Simulation summary

* ML phosphorene contacted by Bi (0001): r²SCAN+rVV10 energy per unit area to separate the interface into unrelaxed slabs 0.355 J m⁻², interlayer spacing at the contact 3.243 angstrom, WF of the contact 4.134 eV, vacuum level (VL) shift due to the added sheet 0.369 eV
* monolayer phosphorene on Mg(10-10): r²SCAN+rVV10 energy per unit area to separate the interface into unrelaxed slabs 0.766 J m⁻², interlayer spacing at the contact 2.47 angstrom, WF of the contact 3.76 eV, vacuum level (VL) shift due to the added sheet 0.683 eV